We ran r2SCAN on Al2 B2 Cr3 [No. 65] (-1% isotropic strain within the (001) plane) (remark: not the ground state) and found that its maximum first-shell bond length around aluminum is 2.241 angstrom and its εzz (z normal to the (001) plane) is 0.584 %. We ran PBEsol on Ag5 Al6 [No. 71] (pressurized to 3 GPa) and found that its maximum first-shell bond length around aluminum is 3.191 angstrom and its ΔV/V0 is -3.089 %.